PET-OMAD-S (machine-learned potential) predicts that half-Heusler TiPdGe has a lowest optical phonon at the zone centre (negative if imaginary) of 208.9 cm⁻¹, a mean linear thermal expansion coefficient at 300 K of 8.943 10⁻⁶/K, a mean Grüneisen parameter at 300 K of 1.673, a heat capacity at constant pressure at 300 K of 70.41 J/(mol K) and an entropy at 298.15 K of 90.99 J/(mol K).

PBEsol, harmonic gives NdRe6Si2 (I4/mmm) a ratio of the lowest phonon gap's upper edge to its lower (1 if there is no gap) by PBEsol of 1.59, a zero-point energy by PBEsol of 35.1 meV per atom, a vibrational entropy at 298 K by PBEsol of 284.4 J/(mol K) and a harmonic heat capacity at 298 K by PBEsol of 206.1 J/(mol K).

PET-MAD, harmonic, at constant volume, on a structure that the potential relaxed and DFT didn't gives Cs2AgTaS4 (C2) a harmonic heat capacity at 298 K by a learned potential of 185.6 J/(mol K).

DFT-PBEsol gives YAu2 (I4/mmm) a lowest optical phonon at the zone centre (negative if imaginary) of 79.67 cm⁻¹, a mean linear thermal expansion coefficient at 300 K of 13.25 10⁻⁶/K, a thermal expansion coefficient across the c axis at 300 K of 14.88 10⁻⁶/K, a thermal expansion coefficient along the c axis at 300 K of 9.990 10⁻⁶/K, a mean Grüneisen parameter at 300 K of 2.233 and a heat capacity at constant pressure at 300 K of 75.72 J/(mol K).

r2SCAN+U, quasi-harmonic to first order, at constant pressure predicts that ZnCr2O4 (Fd-3m) has a heat capacity at constant pressure at 300 K by r2SCAN+U of 127.4 J/(mol K). Experimentally, it has a heat capacity of 143.36 J/(mol K) (298 K).

PET-OMAD-S (machine-learned potential) predicts that SrCa2NBi (P4/mmm) has a mean linear thermal expansion coefficient at 300 K of 15.73 10⁻⁶/K, a mean Grüneisen parameter at 300 K of 1.565, a heat capacity at constant pressure at 300 K of 118.40 J/(mol K) and an entropy at 298.15 K of 176.40 J/(mol K).

PBEsol, harmonic, at constant volume predicts that NaLi3(SO4)2 (P-3) has a harmonic heat capacity at 298 K by PBEsol of 238 J/(mol K).

PBEsol+DMFT at 600 K gives perovskite CaRhO3 (double counting: following, kelvin: 600) a magnetic ions' share of the states at the poorer edge of the gap by DMFT, taken as 0 if there is no gap or a wide band sets it of 0.0 % and an electronic heat capacity coefficient by DMFT of 28.5 mJ/(mol K²).